First-principles data

Task: estimate the r²SCAN result for H2NaPd [No. 123].
Answer: unscreened plasma energy of free electrons 5.91 eV, least unscreened plasma energy over polarisations 3.76 eV, lowest plasmon 5.12 eV, interband onset 1.42 eV, plasmonic quality −ε1/ε2 at 633 nm 0.27 and sunlight absorbed by an opaque piece 37 %

Q: What does DD-r2SCANH give for MgO [No. 136] (-1% uniaxial strain along [110])?
A: The computed smallest direct gap is 7.030 eV.
As measured, unstrained MgO (Fm-3m) has a band gap of 7.8 eV (direct).

Task: estimate the HSE06 result for neutral V_Mg (8-fold site) in AuCuMg4Rh2 [No. 166] (32-atom cell, from the pure elements) (remark: doubtful: it includes the strain energy of another functional's geometry).
Answer: formation energy 2.28 eV

Task: estimate the r²SCAN result for O13P3RhSi2 [No. 150].
Answer: powder d 0.05 pm/V, largest d with pump and harmonic polarised alike 0.07 pm/V and Miller ratio 0.009 pm/V

Task: estimate the r²SCAN result for Mo3O12Y2 [No. 113].
Answer: bulk over shear modulus 1.98, longitudinal sound speed 5.37 km/s, transverse sound speed 2.95 km/s, mean sound speed 3.29 km/s, Debye temperature 382 K and minimum lattice thermal conductivity 0.95 W/(m K)

Task: estimate the PBEsol result for NTaTi3 [No. 221].
Answer: Drude plasma energy (mean over directions) 4.483 eV, resistivity times mean free path, ρλ (mean over directions) 10.99 10⁻¹⁶ Ω m², Poisson's ratio (Hill average) 0.282, longitudinal speed of sound in a polycrystal 6.365 km/s, transverse speed of sound in a polycrystal 3.505 km/s and elastic Debye temperature 481.8 K

Task: estimate the r²SCAN result for the (103) CuHfNiSi2 surface [No. 119] (Cu termination above Si).
Answer: work function 4.36 eV

Task: estimate the r²SCAN result for Ta3Zr [No. 65].
Answer: states at Fermi level with spin-orbit coupling 1.38 per eV per atom and cohesive energy with spin-orbit coupling 6.94 eV/atom

Task: estimate the r2SCAN with HSE06 band edges result for vanadium at the Zn position in O3Sr2Zn [No. 62].
Answer: unpaired electrons (charge +3) 0.00, unpaired electrons (charge +2) 1, unpaired electrons (charge +1) 2 and unpaired electrons (charge 0) 3

Task: estimate the HSE06 result for an In_Zn-H_i pair in zinc-blende SeZn.
Answer: metastable transition level above valence band (+2/+1) 1.57 eV, metastable transition level below conduction band (+2/+1) 0.84 eV, metastable transition level above valence band (+1/0) 0.54 eV and metastable transition level below conduction band (+1/0) 1.87 eV

Task: estimate the r²SCAN result for BaSrBiNbO6 [P222].
Answer: nearest neighbours (Nb–O) 1.94 Å, nearest neighbours (Bi–O) 2.18 Å, nearest neighbours (Sr–O) 2.48 Å and nearest neighbours (Ba–O) 2.74 Å

Q: What does r²SCAN give for the (110) BCo6Ti2 surface [No. 225] (2 Co termination above Ti2Co2B)?
A: The tensile surface stress averaged over directions is 2.4 N/m.